Calculated properties

crystal & space group & case & method & result \\
\hline
SnSr4Se5(100) & I4 & outermost layer SnSe, subsurface SrSe, from the bulk band edges & hybrid DFT (HSE06) & surface ionization energy 4.90 eV \\
C7H7KO6S & P-1 & - & r²SCAN+rVV10 & shear modulus 6.8 GPa; Young's modulus 18.2 GPa; Poisson ratio 0.34; density 1.88 g/cm³; hydrostatic bulk modulus 16.6 GPa; universal anisotropy index 6.0 \\